First-principles data

| crystal | space group | theory | estimated Stokes shift of the Ce³⁺ emission [eV] | estimated FWHM of each of the two Ce³⁺ emission bands at 300 K [meV] |
|---|---|---|---|---|
| monoclinic Ba$_{3}$Ca$_{3}$Li$_{8}$N$_{12}$Si$_{4}$ | P2, no. 3 | an estimate of Ce³⁺'s light (r2SCAN+U ΔSCF and a learned potential's force constants) | 0.32 | 237 |